Computed values

## Al2GaGe2PtSc3 (space group Amm2, #38)
r2SCAN results
unscreened Drude plasma energy: 3.11 eV
smallest principal Drude plasma energy ħω_p: 2.69 eV
energy of the lowest plasmon mode: 15.97 eV
solar absorptance of an opaque sample: 50 %
luminous transmittance of a 10 nm thick film: 20 %
width of the photon-energy range with hyperbolic dispersion: 0.00 eV

## MgPd3Zn3 (space group R-3m, #166)
r2SCAN results
unscreened Drude plasma energy: 5.44 eV
smallest principal Drude plasma energy ħω_p: 5.31 eV
plasmonic FOM (−Re ε/Im ε) at 633 nm: 1.4
solar absorptance of an opaque sample: 28 %
luminous transmittance of a 10 nm thick film: 43 %
width of the photon-energy range with hyperbolic dispersion: 0.00 eV

## Ir2LaScTi (space group I-4m2, #119)
r2SCAN results
unscreened Drude plasma energy: 2.49 eV
smallest principal Drude plasma energy ħω_p: 2.39 eV
energy of the lowest plasmon mode: 11.70 eV
solar absorptance of an opaque sample: 45 %
luminous transmittance of a 10 nm thick film: 24 %
width of the photon-energy range with hyperbolic dispersion: 0.00 eV

## AuPdSb2Sr2 (space group P-6m2, #187)
r2SCAN+rVV10 results
unscreened Drude plasma energy: 3.58 eV
smallest principal Drude plasma energy ħω_p: 0.32 eV
energy of the lowest plasmon mode: 12.14 eV
interband transition threshold: 0.47 eV
solar absorptance of an opaque sample: 56 %
luminous transmittance of a 10 nm thick film: 34 %

## BaMg2Pt2 (space group I4/mmm, #139)
r2SCAN results
unscreened Drude plasma energy: 4.38 eV
smallest principal Drude plasma energy ħω_p: 3.77 eV
energy of the lowest plasmon mode: 6.60 eV
solar absorptance of an opaque sample: 43 %
luminous transmittance of a 10 nm thick film: 36 %
width of the photon-energy range with hyperbolic dispersion: 0.00 eV

## Ca5In4Zn (space group P4/mmm, #123)
r2SCAN results
unscreened Drude plasma energy: 5.83 eV
smallest principal Drude plasma energy ħω_p: 5.31 eV
energy of the lowest plasmon mode: 11.43 eV
plasmonic FOM (−Re ε/Im ε) at 633 nm: 0.67
solar absorptance of an opaque sample: 32 %
luminous transmittance of a 10 nm thick film: 36 %

## CaScY2 (space group P4/mmm, #123)
r2SCAN results
unscreened Drude plasma energy: 1.97 eV
smallest principal Drude plasma energy ħω_p: 1.51 eV
energy of the lowest plasmon mode: 10.84 eV
plasmonic FOM (−Re ε/Im ε) at 633 nm: 0.46
solar absorptance of an opaque sample: 42 %
luminous transmittance of a 10 nm thick film: 37 %

## Au4Ca3Ga4 (space group Immm, #71)
r2SCAN results
unscreened Drude plasma energy: 4.61 eV
smallest principal Drude plasma energy ħω_p: 4.37 eV
energy of the lowest plasmon mode: 12.34 eV
plasmonic FOM (−Re ε/Im ε) at 633 nm: 0.54
solar absorptance of an opaque sample: 35 %
luminous transmittance of a 10 nm thick film: 32 %